Simulation summary

We ran DFT-PBE on the Mg-Y-Bi compound Mg3Y2Bi4 (P-43m, #215) and found that its unit cell volume is 340.3 Å³ and its number of formula units Z is 1. We ran DFT-PBEsol on PtV2Ge4 (platinum vanadium germanide) (R-3m, #166) (remark: doubtful: it relaxed to a cell whose proportions differ from the given one's by over 8%) and found that its unit cell volume (hexagonal axes) is 336.1 Å³ and its number of formula units Z is 3. When CsO3I (R3m, #160) is calculated with PET-OMAD-S (machine-learned potential), the unit cell volume (hexagonal axes, 15 atoms) is 293.1 Å³ and the volume per atom is 19.54 Å³. We ran DFT (r2SCAN) on BaCdOS (Cmcm, #63) and found that its unit cell volume (Z = 4) is 348.5 Å³. When PbCdI4 (R-3m) is calculated with r2SCAN+rVV10, the unit cell volume (hexagonal axes) is 699.4 Å³ and the number of formula units Z is 3. When Sr2FeRuO6 (P4/mbm) is calculated with DFT (r2SCAN), the unit cell volume is 237.2 Å³ and the number of formula units Z is 2. We ran hybrid DFT (HSE06) on CsLaPbF6 (cesium lanthanum lead fluoride) (P3, #143) and found that its unit cell volume (Z = 1) is 156.8 Å³. We ran DFT (r2SCAN) on the Li-Au-Ga compound Li2AuGa (F-43m, #216) and found that its unit cell volume is 235.0 Å³ and its number of atoms in the cell is 16. We ran DFT-PBEsol on the Sr-Cd-Bi compound Sr2CdBi2 (Cmc21, #36) and found that its unit cell volume (Z = 4) is 682.7 Å³. When Nb4Co4Si7 (niobium cobalt silicide) (I4/mmm, #139) is calculated with DFT (r2SCAN), the unit cell volume is 771.6 Å³ and the number of atoms in the cell is 60. We ran SevenNet-l3i5 (machine-learned potential) on ordered Hf0.5Zr0.5Si (Pmc21, #26) and found that its unit cell volume is 140.1 Å³, its number of atoms in the cell is 8 and its volume per atom is 17.51 Å³. We ran DFT (r2SCAN) on YRhGe (yttrium rhodium germanide) (Pnma, #62) and found that its unit cell volume (12 atoms) is 224.4 Å³ and its volume per atom is 18.70 Å³. When Cs2ScI5 (cesium scandium iodide) (P4/mmm, #123) is calculated with DFT (r2SCAN), the unit cell volume is 406.9 Å³, the number of formula units Z is 1 and the volume per atom is 50.86 Å³. We ran hybrid DFT (HSE06) on RbNaIn2Br4 (rubidium sodium indium bromide) (P2/m, #10) and found that its unit cell volume is 292.3 Å³ and its number of formula units Z is 1. When Hf2BTe2 (R-3m, #166) is calculated with r2SCAN+rVV10, the unit cell volume (hexagonal axes) is 336.0 Å³, the number of formula units Z is 3 and the volume per atom is 22.40 Å³. When Pd2GaTe (palladium gallium telluride) (P21/c, #14) is calculated with DFT (r2SCAN), the unit cell volume (16 atoms) is 304.6 Å³. When Cd(NO3)Br (Pc, #7) is calculated with r2SCAN+rVV10, the unit cell volume (Z = 2) is 200.3 Å³. When Ta2O5 (tantalum oxide) (Cmmm, #65) is calculated with DFT-PBE, the unit cell volume (14 atoms) is 197.4 Å³. When ZrTa4W3C8 (zirconium tantalum tungsten carbide) (R-3m, #166) is calculated with DFT (r2SCAN), the unit cell volume (hexagonal axes, 48 atoms) is 528.0 Å³. We ran DFT (r2SCAN) on Ba2PtB10 (barium platinum boride) (Pbam, #55) and found that its unit cell volume (26 atoms) is 305.5 Å³. When the Ir-Pd compound IrPd2 (Cmmm, #65) is calculated with DFT-PBE, the unit cell volume (Z = 4) is 180.5 Å³. When KF (potassium fluoride) (F-43m, #216) is calculated with DFT (r2SCAN), the unit cell volume is 202.6 Å³, the number of atoms in the cell is 8 and the volume per atom is 25.32 Å³. We ran SevenNet-l3i5+D3(BJ) (machine-learned potential) on TiYSc2O6 (titanium yttrium scandium oxide) (R32, #155) and found that its unit cell volume (hexagonal axes) is 363.7 Å³ and its number of atoms in the cell is 30. We ran DFT (r2SCAN) on FeAlB (iron aluminum boride) (Cmcm, #63) and found that its unit cell volume (12 atoms) is 120.6 Å³ and its volume per atom is 10.05 Å³.